DFT (r2SCAN) gives Cr₃Zn₃C (Fd-3m, cubic) a net magnetic moment of 0.00 μB per formula unit.
r2SCAN+rVV10 gives Ba₂CeAs₂H₂ (R-3m, rhombohedral) a net magnetic moment of 0.00 μB per formula unit.
DFT-PBE gives Na₅Mn₆Sb₄As₂ (I4/mmm, tetragonal) a net magnetic moment of 0.00 μB per formula unit.
r2SCAN+U+rVV10 predicts that Tl3V2Cl7 (Cmmm) has a net magnetic moment of 0.00 μB per formula unit.